DFT results

AtCl3 [Cmc21] | r2SCAN+rVV10 | energy separation between the two highest valence bands 0.81 eV
ClI2Tl3 [C2/c] | r2SCAN+rVV10 | energy separation between the two highest valence bands 0.00 eV
HgZnGeS4 [I-4] | r²SCAN | energy separation between the two highest valence bands 0.00 eV
C12H6N2S3 [P-1] | r2SCAN+rVV10 | energy separation between the two highest valence bands 0.08 eV
CsBi2CuS4 [Cmc21] | r2SCAN+rVV10 | energy separation between the two highest valence bands 0.00 eV
Bi2Cs4Zn [C2221] | r2SCAN+rVV10 | energy separation between the two highest valence bands 0.24 eV
CsGeSbBr6 [P312] | r2SCAN+rVV10 | energy separation between the two highest valence bands 0.09 eV
YSe2 [P21/c] | r²SCAN | energy separation between the two highest valence bands 0.00 eV
CdSnP14 [Pnma] | r²SCAN | energy separation between the two highest valence bands 0.00 eV
CaO9P3Tl [P-6c2] | r²SCAN | energy separation between the two highest valence bands 0.30 eV
Na2Ca3Si3O10 [C2/c] | r²SCAN | energy separation between the two highest valence bands 0.00 eV
ordered Ba0.8Sr0.2SnO3 [P4/mmm] | r²SCAN | energy separation between the two highest valence bands 0.00 eV
K3S3Ti [C2/m] | r2SCAN+rVV10 | energy separation between the two highest valence bands 2.40 eV
Na2HfGe2O7 [P-1] | r²SCAN | energy separation between the two highest valence bands 0.04 eV
magnesium heptaboride [Imma] | r²SCAN | energy separation between the two highest valence bands 0.00 eV
Cs3La2TbTe6 [C2/m] | r2SCAN+rVV10 | energy separation between the two highest valence bands 0.00 eV
C16H14N2OS [P21] | r2SCAN+rVV10 | energy separation between the two highest valence bands 0.00 eV
C13H16O2 [P-1] | r2SCAN+rVV10 | energy separation between the two highest valence bands 0.08 eV
B3FO10Pb6 [Pbcm] | r²SCAN | energy separation between the two highest valence bands 0.00 eV
Cs2KScF6 [Fm-3m] | r²SCAN | energy separation between the two highest valence bands 0.00 eV
Rb4PdO2 [R-3m] | r2SCAN+rVV10 | energy separation between the two highest valence bands 0.00 eV
Sn2(PO4)2(SO4) [Cc] | r²SCAN | energy separation between the two highest valence bands 0.00 eV
Tl2Al2O(PO4)2 [P-1] | r²SCAN | energy separation between the two highest valence bands 0.24 eV
AsBa4OSb [I4mm] | r2SCAN+rVV10 | energy separation between the two highest valence bands 0.00 eV
HfF4 [P42/m] | r²SCAN | energy separation between the two highest valence bands 0.00 eV
AgSb2 [P21/c] | r2SCAN+rVV10 | energy separation between the two highest valence bands 0.29 eV
ErOBr [P4/nmm] | r2SCAN+rVV10 | energy separation between the two highest valence bands 0.03 eV
Cs2S4ZnZr [Fddd] | r2SCAN+rVV10 | energy separation between the two highest valence bands 0.00 eV
Bi5Cu2Rb3S10 [Pnnm] | r2SCAN+rVV10 | energy separation between the two highest valence bands 0.00 eV
CdCu2GeS3Te [Cm] | r²SCAN | energy separation between the two highest valence bands 0.03 eV
Ba6BiPSb2 [P21/c] | r2SCAN+rVV10 | energy separation between the two highest valence bands 0.00 eV
Rb2CN2 [C2/m] | r²SCAN | energy separation between the two highest valence bands 0.03 eV